RhSbO4 (I4_1md, #109), electrons by HSE06+SOC => thermopower at 300 K for a doping level of 1e+18 cm⁻³ -387 uV/K, thermopower at 300 K for a doping level of 1e+19 cm⁻³ -198 uV/K, thermopower at 300 K for a doping level of 1e+20 cm⁻³ -60 uV/K
BaSr3Er2Nb2O12 (Cm) by HSE06 hybrid DFT (remark: 4f levels left out) => calculated electronic band gap Eg with SOC included 4.76 eV
LaOI (P4/nmm, #129) by r²SCAN+rVV10 shifted to the HSE06 gap => direct-transition absorption onset at α = 1 × 10⁴ cm⁻¹ 4.83 eV, calculated absorption edge offset above Eg 0.24 eV, direct-transition absorption onset at α = 10 × 10⁴ cm⁻¹ 5.33 eV, optical absorption coefficient for vertical transitions at a wavelength of 589 nm 0.00 per μm, ideal PCE at 0.5 μm absorber thickness (direct transitions only) 0.0 %
Al4GeO8 (C2/m), interstitial Ge, in the growth that favours it most by r²SCAN with HSE06 band edges (remark: further charges may be stable) => formation energy with the Fermi level at midgap 3.00 eV
Zr3NbGa2C2 (zirconium niobium gallium carbide) (P3m1, #156) by DFT (PBEsol) => atomic volume 16 Å3/atom
Ca-Pd-Ga compound Ca2PdGa2 (C2/m, #12) by r2SCAN meta-GGA => density of electronic states at εF 0.56 per eV per atom
MnFeAl2 (P4/mmm) by MN12-SX => electronic density of states near the Fermi level (within about 0.2 eV) 0.293 states/eV per atom, spin polarisation of the electronic states near the Fermi level -21.38 %, maximum local spin moment 3.262 Bohr magnetons
ZrZn2Ge (zirconium zinc germanide) (P4/mmm, #123) by DFT (PBEsol) => K0 114 GPa